First-principles data

rigid-ion Morse (force field) predicts that orthorhombic perovskite MgTiO$_3$ has a unit cell volume (Z = 4) of 201.6 Å³. GGA-PBEsol gives CuGaGe3 (P3121) a unit cell volume of 257.5 Å³, a number of formula units Z of 3 and a volume per atom of 17.16 Å³. MACE-MPA-0 (machine-learned potential) gives Fe (Fm$\bar{3}$m, cubic) a cell volume V of 41.17 Å³, a number of atoms in the cell of 4 and a volume per atom of 10.29 Å³. PET-OMat-S (machine-learned potential) predicts that B1 HfN has a volume of the conventional unit cell of 93.20 Å³ and a number of formula units Z of 4. MACE-MPA-0 (machine-learned potential) gives Hf2NbC3 (P-3m1) a unit-cell volume (Z = 1) of 72.86 Å³. r²SCAN+U gives Mn2 O5 Sr2 (Pbam, orthorhombic) a unit cell volume of 226.8 Å³ and a number of formula units Z of 2. r²SCAN predicts that B8 Co1 Rh18 Zn10 (P4/mbm, tetragonal) has a conventional cell volume of 893.9 Å³ and a number of atoms in the cell of 74. r²SCAN+rVV10 gives Cu1 Nb3 O8 (P2$_1$/c, monoclinic) a unit-cell volume (Z = 4) of 548.6 Å³. r²SCAN+rVV10 gives As2 Sb4 Te3 (P3m1, trigonal) a cell volume V (Z = 1) of 263.6 Å³. r²SCAN predicts that Cu3 F10 K4 (I4/mmm, tetragonal) has a unit cell volume (Z = 2) of 469.9 Å³. MACE-MPA-0 (machine-learned potential) predicts that Al4 Cu1 Ir1 (R$\bar{3}$m, rhombohedral) has a unit cell volume (hexagonal axes, 18 atoms) of 299.5 Å³. PET-MAD-S 1.6 (machine-learned potential) gives Cu2 Fr1 Rb1 Te2 (Cm, monoclinic) a cell volume V (Z = 2) of 417.0 Å³ and a volume per atom of 34.75 Å³. r²SCAN gives wurtzite LiF (P63mc) a volume of the unit cell (4 atoms) of 39.36 Å³ and a volume per atom of 9.840 Å³. r²SCAN gives La1 N3 Yb2 (P6$_3$/mmc, hexagonal) a unit cell volume (Z = 2) of 178.9 Å³. r²SCAN gives KGaOTe (Pmm2) a unit cell volume of 102.8 Å³ and a number of formula units Z of 1. PET-OMat-S (machine-learned potential) predicts that Pb2 S3 (P2$_1$/c, monoclinic) has a volume of the conventional unit cell of 530.1 Å³ and a number of formula units Z of 4.